Simulation summary

[HSE06] Pt2Mo-type Ni2V: cell volume V = 66.03 Å³, number of atoms in the cell = 6, volume per atom = 11.00 Å³
[RPBE] V2CN (No. 166): cell volume V (hexagonal axes) = 108.6 Å³, number of atoms in the cell = 12
[r²SCAN] ScPtAl (Imma): unit cell volume = 202.9 Å³, number of formula units Z = 4, volume per atom = 16.91 Å³
[SevenNet-l3i5 (machine-learned potential)] B2 cesium iodide: conventional cell volume = 101.9 Å³, number of atoms in the cell = 2
[PBEsol] Li2TaNb5O16 (P1): volume of the conventional unit cell = 273.9 Å³, number of formula units Z = 1
[r²SCAN] CrMo6W2 (No. 164): volume of the conventional unit cell (9 atoms) = 138.2 Å³, volume per atom = 15.35 Å³
[optPBE-vdW] Pt2MoSe4Te2 (No. 12): volume of the unit cell = 439.5 Å³, number of formula units Z = 2
[GFN1-xTB (tight binding)] Ga7InAs8 (No. 156): unit cell volume = 386.2 Å³, number of formula units Z = 1, volume per atom = 24.14 Å³
[r²SCAN] tetragonal yttrium oxyfluoride (No. 129): cell volume V (6 atoms) = 80.10 Å³, volume per atom = 13.35 Å³
[r²SCAN] IrCaSi2 (No. 63): unit cell volume (Z = 4) = 292.5 Å³
[r²SCAN] ZnAuSc (No. 63): unit cell volume (12 atoms) = 215.4 Å³
[r²SCAN] TaFeMn2O6 (No. 146): unit cell volume (hexagonal axes, Z = 3) = 331.5 Å³, volume per atom = 11.05 Å³